Simulation summary

r2SCAN+rVV10, at 300 K with vibrations gives Ba$_2$Ta$_4$Se$_3$S$_5$ in Pm a volume at 300 K with vibrations by r2SCAN of 22.88 Å³ per atom.